DFT-PBEsol run on MgGa2Se4 in P-42m finished: cell volume V (7 atoms) = 173.9 Å³
DFT-r2SCAN run on Hf4NiZn in P4/mcc finished: unit cell volume (Z = 2) = 222.6 Å³, volume per atom = 18.55 Å³
DFT-r2SCAN run on SrMgSn in Pnma finished: unit cell volume (12 atoms) = 355.3 Å³
DFT-r2SCAN run on Ta2Cu in I4/mcm finished: volume of the unit cell = 190.2 Å³, number of formula units Z = 4
PET-MAD-S 1.6 (machine-learned potential) run on Cs2PdAuF6 in Fm-3m finished: volume of the unit cell = 706.1 Å³, number of formula units Z = 4
PBE+D3(BJ) run on WMoSe4 in C2/m finished: unit cell volume = 475.4 Å³, number of formula units Z = 4, volume per atom = 19.81 Å³
DFT-r2SCAN run on LuNi3B2 in P6/mmm finished: volume of the unit cell (Z = 1) = 64.26 Å³, volume per atom = 10.71 Å³
PET-OMAD-S (machine-learned potential) run on infinite-layer SrCuO2 in P4/mmm finished: unit cell volume = 51.72 Å³, number of atoms in the cell = 4
DFT (LDA) run on zinc blende ZnS finished: unit cell volume = 149.6 Å³, number of formula units Z = 4, volume per atom = 18.71 Å³
DFT-PBEsol run on Ta3Co3Ge2Si in P-6 finished: unit cell volume (9 atoms) = 122.1 Å³
DFT-r2SCAN run on YAlS3 in R-3 finished: cell volume (hexagonal axes) = 633.6 Å³, number of atoms in the cell = 30
DFT (LDA) run on WTe3 in Cmcm finished: conventional cell volume (Z = 4) = 389.6 Å³
DFT-r2SCAN run on Y4RhNi in C2/c finished: cell volume V (24 atoms) = 598.7 Å³
r2SCAN+rVV10 run on weberite-type La3TaO7 finished: conventional cell volume = 663.5 Å³, number of atoms in the cell = 44, volume per atom = 15.08 Å³
AM05 run on Mn2CoIn in F-43m (remark: not the ground state) finished: unit cell volume (Z = 4) = 221.9 Å³, volume per atom = 13.87 Å³
DFT-r2SCAN run on Ca2VReO6 in P2_1/c finished: volume of the unit cell = 224.8 Å³, number of formula units Z = 2
PET-MAD-S 1.6+D3(BJ) (machine-learned potential) run on GeHfO3 in R3m finished: conventional cell volume (hexagonal axes) = 209.4 Å³, number of formula units Z = 3
DFT-r2SCAN run on NbAs in Pnma finished: cell volume V = 144.5 Å³, number of atoms in the cell = 8, volume per atom = 18.06 Å³
DFT-r2SCAN run on Ni3In2 in Pmma finished: cell volume = 150.5 Å³, number of atoms in the cell = 10
r2SCAN+rVV10 run on TlReOCl4 in C2/m finished: unit-cell volume = 317.0 Å³, number of atoms in the cell = 14, volume per atom = 22.64 Å³
DFT-PBEsol run on Li2NbBiO6 in R3 finished: unit-cell volume (hexagonal axes, Z = 3) = 353.6 Å³
HISS run on TiCuAl2 in P4/mmm finished: cell volume (4 atoms) = 57.84 Å³, volume per atom = 14.46 Å³
DFT-r2SCAN run on V3Zn2N in P4_132 finished: cell volume V (Z = 4) = 277.2 Å³
DFT-PBEsol run on CGe2Pb2Si3 in C2 finished: unit-cell volume (Z = 2) = 347.3 Å³, volume per atom = 21.71 Å³